First-principles data

orthorhombic Ag$_4$Cl$_3$F (#59) was studied in DFT-r2SCAN, where its 4d-projected electron count per Ag site in the occupied bands equals 9.9, its silver 4d band centre (filled states only, valence band top at zero) equals -2.31 eV, its 3p-projected electron count per Cl site in the occupied bands equals 5.6, its chlorine 3p band centre (filled states only, valence band top at zero) equals -3.52 eV, its 2p-projected electron count per F site in the occupied bands equals 5.7 and its fluorine 2p band centre (filled states only, valence band top at zero) equals -3.48 eV.
Within DFT-r2SCAN, cubic AlCoNiZr (#216) is found to have a 4d-projected electron count per Zr site in the occupied bands of 3.3, a barycentre of the filled part of the Zr 4d band referenced to the Fermi energy of -2.75 eV, a 3d-projected electron count per Co site in the occupied bands of 7.8, a barycentre of the filled part of the Co 3d band referenced to the Fermi energy of -2.29 eV, a 3d-projected electron count per Ni site in the occupied bands of 8.8 and a barycentre of the filled part of the Ni 3d band referenced to the Fermi energy of -2.59 eV.
tetragonal CoMnSi$_2$ (#123) was studied in DFT-r2SCAN, where its 3d-projected electron count per Mn site in the occupied bands equals 6.3, its barycentre of the filled part of the Mn 3d band referenced to the Fermi energy equals -2.13 eV, its 3d-projected electron count per Co site in the occupied bands equals 8.1, its barycentre of the filled part of the Co 3d band referenced to the Fermi energy equals -2.69 eV, its 3p-projected electron count per Si site in the occupied bands equals 2.8 and its barycentre of the filled part of the Si 3p band referenced to the Fermi energy equals -5.83 eV.
Within DFT-r2SCAN, tetragonal AgAu$_4$Ba$_2$Zn$_3$ (#115) is found to have a 5p-projected electron count per Ba site in the occupied bands of 6.0, a barycentre of the filled part of the Ba 5p band referenced to the Fermi energy of -13.85 eV, a 4d-projected electron count per Ag site in the occupied bands of 9.9, a barycentre of the filled part of the Ag 4d band referenced to the Fermi energy of -4.76 eV, a 5d-projected electron count per Au site in the occupied bands of 9.8 and a barycentre of the filled part of the Au 5d band referenced to the Fermi energy of -4.65 eV.
Within r²SCAN+rVV10, hexagonal MoS$_2$ (molybdenum(IV) sulfide) (#187) is found to have a 4d-projected electron count per Mo site in the occupied bands of 5.1, a molybdenum 4d band centre (filled states only, valence band top at zero) of -3.44 eV, a 3p-projected electron count per S site in the occupied bands of 4.3 and a sulfur 3p band centre (filled states only, valence band top at zero) of -3.64 eV.
orthorhombic Cu$_4$In$_9$Y$_{11}$ (#65) was studied in DFT-r2SCAN, where its 4d-projected electron count per Y site in the occupied bands equals 2.1, its barycentre of the filled part of the Y 4d band referenced to the Fermi energy equals -2.00 eV, its 3d-projected electron count per Cu site in the occupied bands equals 9.7, its barycentre of the filled part of the Cu 3d band referenced to the Fermi energy equals -3.47 eV, its 5s-projected electron count per In site in the occupied bands equals 1.1 and its barycentre of the filled part of the In 5s band referenced to the Fermi energy equals -5.89 eV.
Within r²SCAN+U+rVV10, trigonal AgCaCl$_6$Mo (#163) is found to have a 4d-projected electron count per Ag site in the occupied bands of 9.9, a silver 4d band centre (filled states only, valence band top at zero) of -1.60 eV, a 4d-projected electron count per Mo site in the occupied bands of 4.5, a molybdenum 4d band centre (filled states only, valence band top at zero) of -2.89 eV, a 3p-projected electron count per Cl site in the occupied bands of 5.6 and a chlorine 3p band centre (filled states only, valence band top at zero) of -2.70 eV.
Within DFT-r2SCAN, tetragonal GaNiPtTi (#119) is found to have a 4s-projected electron count per Ga site in the occupied bands of 1.2, a barycentre of the filled part of the Ga 4s band referenced to the Fermi energy of -7.74 eV, a 4p-projected electron count per Ga site in the occupied bands of 2.7 and a barycentre of the filled part of the Ga 4p band referenced to the Fermi energy of -3.96 eV.
Within r²SCAN+rVV10, Hg5Te4S (R3m) is found to have a 5d-projected electron count per Hg site in the occupied bands of 10, a barycentre of the filled part of the Hg 5d band referenced to the Fermi energy of -7.11 eV, a 5s-projected electron count per Te site in the occupied bands of 1.9, a barycentre of the filled part of the Te 5s band referenced to the Fermi energy of -11.42 eV, a 5p-projected electron count per Te site in the occupied bands of 4.8 and a barycentre of the filled part of the Te 5p band referenced to the Fermi energy of -2.57 eV.
Within DFT-r2SCAN, orthorhombic Au$_3$Mn$_2$Pd$_7$ (#69) is found to have a 3d-projected electron count per Mn site in the occupied bands of 5.4, a barycentre of the filled part of the Mn 3d band referenced to the Fermi energy of -3.14 eV, a 4d-projected electron count per Pd site in the occupied bands of 9.4, a barycentre of the filled part of the Pd 4d band referenced to the Fermi energy of -2.38 eV, a 5d-projected electron count per Au site in the occupied bands of 9.7 and a barycentre of the filled part of the Au 5d band referenced to the Fermi energy of -4.34 eV.
orthorhombic ScY$_5$Zn$_6$ (#65) was studied in DFT-r2SCAN, where its 4d-projected electron count per Y site in the occupied bands equals 2.6, its barycentre of the filled part of the Y 4d band referenced to the Fermi energy equals -1.76 eV, its 3d-projected electron count per Sc site in the occupied bands equals 2.0, its barycentre of the filled part of the Sc 3d band referenced to the Fermi energy equals -1.42 eV, its 3d-projected electron count per Zn site in the occupied bands equals 9.9 and its barycentre of the filled part of the Zn 3d band referenced to the Fermi energy equals -7.20 eV.
Within DFT-r2SCAN, PbZrO3 (P4mm) is found to have a 6s-projected electron count per Pb site in the occupied bands of 1.9, a lead 6s band centre (filled states only, valence band top at zero) of -5.76 eV, a 6p-projected electron count per Pb site in the occupied bands of 0.9, a lead 6p band centre (filled states only, valence band top at zero) of -2.94 eV, a 4d-projected electron count per Zr site in the occupied bands of 1.8 and a zirconium 4d band centre (filled states only, valence band top at zero) of -3.21 eV.